Computed values

r2SCAN and HSE06 predicts that iridium tetrafluoride (IrF4) (Fdd2, no. 43) has an elastic constant (C11) of 88.7 GPa, an elastic constant (C12) of 63.2 GPa, an elastic constant (C13) of 25.5 GPa, an elastic constant (C22) of 96.4 GPa, an elastic constant (C23) of 30.0 GPa and an elastic constant (C33) of 34.9 GPa.
r2SCAN meta-GGA predicts that O8 Rh1 Ru1 Sr2 (P1, no. 1) has an elastic constant (C45) of 2.9 GPa, an elastic constant (C46) of -2.1 GPa and an elastic constant (C56) of 10.8 GPa.
r2SCAN meta-GGA gives Ag3 Bi1 S6 Y2 (C2/m, no. 12) an elastic constant (C46) of 13.2 GPa.
r2SCAN meta-GGA predicts that Ca2 Hf1 O6 Sn1 (P21/c, no. 14) has an elastic constant (C11) of 276 GPa, an elastic constant (C12) of 124 GPa, an elastic constant (C13) of 95.2 GPa, an elastic constant (C22) of 315 GPa, an elastic constant (C23) of 97.5 GPa and an elastic constant (C33) of 304 GPa.